γ-Li2BeSiO4 / DFT-r2SCAN / rms vibrational amplitude of Li in the a direction at 298 K 0.119 angstrom / rms displacement of Li along the b axis at 298 K 0.105 angstrom / rms displacement of Li along c at 298 K 0.091 angstrom / rms vibrational amplitude of Be in the a direction at 298 K 0.073 angstrom / rms displacement of Be along the b axis at 298 K 0.075 angstrom / rms displacement of Be along c at 298 K 0.073 angstrom